DFT results

| crystal | symmetry | method | result |
|---|---|---|---|
| AsLaSbY | R3m | optB88-vdW | volume of the unit cell (hexagonal axes) 354.9 Å³; number of atoms in the cell 12; volume per atom 29.57 Å³ |
| TiS3 | P21/m | PBEsol | cell volume (8 atoms) 145.2 Å³ |
| BrClRb<sub>2</sub> | P4/mmm | PBE | cell volume V 139.4 Å³; number of formula units Z 1 |
| zinc telluride | P6<sub>3</sub>/mmc | HSE12 | unit-cell volume (4 atoms) 95.04 Å³ |